Q: What does r2SCAN+rVV10 give for indium telluride (In<sub>3</sub>Te) in #139?
A: The absorption cross section per unit volume of a small sphere in water from 400 to 700 nm is 10 μm²/μm³ and the absorption cross section per unit volume of a small sphere in water from 700 to 1350 nm is 2.9 μm²/μm³.

Q: What does r²SCAN give for intermetallic Ca<sub>3</sub>AuAl<sub>3</sub> in #12?
A: The absorption cross section per unit volume of a small sphere in water from 400 to 700 nm is 27 μm²/μm³ and the absorption cross section per unit volume of a small sphere in water from 700 to 1350 nm is 5.9 μm²/μm³.

Q: What does r²SCAN give for yttrium nickel phosphide (YNi<sub>4</sub>P<sub>2</sub>) in #136?
A: The absorption cross section per unit volume of a small sphere in water from 400 to 700 nm is 21 μm²/μm³ and the absorption cross section per unit volume of a small sphere in water from 700 to 1350 nm is 6.4 μm²/μm³.

Task: estimate the r²SCAN result for lanthanum magnesium gallium nitride (LaMg<sub>2</sub>GaN) in #63.
Answer: absorption cross section per unit volume of a small sphere in water from 400 to 700 nm 18 μm²/μm³ and absorption cross section per unit volume of a small sphere in water from 700 to 1350 nm 5.8 μm²/μm³

Task: estimate the r²SCAN result for samarium nickel phosphide (SmNiP) in #194.
Answer: absorption cross section per unit volume of a small sphere in water from 400 to 700 nm 20 μm²/μm³ and absorption cross section per unit volume of a small sphere in water from 700 to 1350 nm 6.9 μm²/μm³

Task: estimate the r²SCAN result for molybdenum silicide (MoSi) in #129.
Answer: absorption cross section per unit volume of a small sphere in water from 400 to 700 nm 9.9 μm²/μm³ and absorption cross section per unit volume of a small sphere in water from 700 to 1350 nm 4.0 μm²/μm³

Task: estimate the r²SCAN result for intermetallic Ti<sub>2</sub>MoPt in #123.
Answer: absorption cross section per unit volume of a small sphere in water from 400 to 700 nm 11 μm²/μm³ and absorption cross section per unit volume of a small sphere in water from 700 to 1350 nm 3.2 μm²/μm³

Q: What does r²SCAN give for Ba2AgAu3Al4 in P-4m2?
A: The absorption cross section per unit volume of a small sphere in water from 400 to 700 nm is 25 μm²/μm³ and the absorption cross section per unit volume of a small sphere in water from 700 to 1350 nm is 4.9 μm²/μm³.

Q: What does r²SCAN give for As<sub>3</sub>Rh<sub>6</sub>ScSi in #187?
A: The absorption cross section per unit volume of a small sphere in water from 400 to 700 nm is 12 μm²/μm³ and the absorption cross section per unit volume of a small sphere in water from 700 to 1350 nm is 4.9 μm²/μm³.

Q: What does r2SCAN+rVV10 give for lanthanum tin bismuth selenide (La<sub>4</sub>SnBi<sub>2</sub>Se) in #10?
A: The absorption cross section per unit volume of a small sphere in water from 400 to 700 nm is 12 μm²/μm³ and the absorption cross section per unit volume of a small sphere in water from 700 to 1350 nm is 6.7 μm²/μm³.

Q: What does r²SCAN give for V6AlSb in Pm-3?
A: The absorption cross section per unit volume of a small sphere in water from 400 to 700 nm is 11 μm²/μm³ and the absorption cross section per unit volume of a small sphere in water from 700 to 1350 nm is 3.9 μm²/μm³.

Task: estimate the r²SCAN result for intermetallic Zr<sub>2</sub>Nb<sub>2</sub>Rh in #139.
Answer: absorption cross section per unit volume of a small sphere in water from 400 to 700 nm 13 μm²/μm³ and absorption cross section per unit volume of a small sphere in water from 700 to 1350 nm 3.6 μm²/μm³

Task: estimate the r²SCAN result for intermetallic La<sub>2</sub>Au<sub>4</sub>ZnGa<sub>3</sub> in #115.
Answer: absorption cross section per unit volume of a small sphere in water from 400 to 700 nm 24 μm²/μm³ and absorption cross section per unit volume of a small sphere in water from 700 to 1350 nm 5.5 μm²/μm³

Task: estimate the r²SCAN result for lanthanum platinum copper arsenide (La<sub>2</sub>PtCu<sub>3</sub>As<sub>4</sub>) in #115.
Answer: absorption cross section per unit volume of a small sphere in water from 400 to 700 nm 15 μm²/μm³ and absorption cross section per unit volume of a small sphere in water from 700 to 1350 nm 5.8 μm²/μm³

Q: What does r²SCAN give for intermetallic CaMgAgGa in #216?
A: The absorption cross section per unit volume of a small sphere in water from 400 to 700 nm is 25 μm²/μm³ and the absorption cross section per unit volume of a small sphere in water from 700 to 1350 nm is 3.3 μm²/μm³.

Task: estimate the r²SCAN result for SrIn6Sn5 in Immm.
Answer: absorption cross section per unit volume of a small sphere in water from 400 to 700 nm 6.1 μm²/μm³ and absorption cross section per unit volume of a small sphere in water from 700 to 1350 nm 2.0 μm²/μm³

Q: What does r²SCAN give for AgF<sub>6</sub>Te in #163?
A: The absorption cross section per unit volume of a small sphere in water from 400 to 700 nm is 10 μm²/μm³ and the absorption cross section per unit volume of a small sphere in water from 700 to 1350 nm is 11 μm²/μm³.

Task: estimate the r2SCAN+rVV10 result for barium palladium bismuth antimonide (BaPdBiSb) in #63.
Answer: absorption cross section per unit volume of a small sphere in water from 400 to 700 nm 23 μm²/μm³ and absorption cross section per unit volume of a small sphere in water from 700 to 1350 nm 7.2 μm²/μm³

Q: What does r²SCAN give for intermetallic RuIrGaAl in #216?
A: The absorption cross section per unit volume of a small sphere in water from 400 to 700 nm is 15 μm²/μm³ and the absorption cross section per unit volume of a small sphere in water from 700 to 1350 nm is 14 μm²/μm³.

Task: estimate the r²SCAN result for intermetallic FeCu<sub>2</sub>Zn in #99.
Answer: absorption cross section per unit volume of a small sphere in water from 400 to 700 nm 20 μm²/μm³ and absorption cross section per unit volume of a small sphere in water from 700 to 1350 nm 3.9 μm²/μm³

Task: estimate the r²SCAN result for lanthanum ruthenium arsenide (LaRu<sub>2</sub>As<sub>2</sub>) in #129.
Answer: absorption cross section per unit volume of a small sphere in water from 400 to 700 nm 17 μm²/μm³ and absorption cross section per unit volume of a small sphere in water from 700 to 1350 nm 6.4 μm²/μm³

Task: estimate the r2SCAN+rVV10 result for P<sub>2</sub>SeTe<sub>3</sub>Y<sub>6</sub> in #12.
Answer: absorption cross section per unit volume of a small sphere in water from 400 to 700 nm 15 μm²/μm³ and absorption cross section per unit volume of a small sphere in water from 700 to 1350 nm 16 μm²/μm³

Q: What does r²SCAN give for strontium magnesium niobium oxide (Sr<sub>2</sub>MgNbO<sub>6</sub>) in #225?
A: The absorption cross section per unit volume of a small sphere in water from 400 to 700 nm is 0.51 μm²/μm³ and the absorption cross section per unit volume of a small sphere in water from 700 to 1350 nm is 15 μm²/μm³.

Task: estimate the r²SCAN result for strontium palladium boride (SrPd<sub>3</sub>B) in #107.
Answer: absorption cross section per unit volume of a small sphere in water from 400 to 700 nm 16 μm²/μm³ and absorption cross section per unit volume of a small sphere in water from 700 to 1350 nm 5.3 μm²/μm³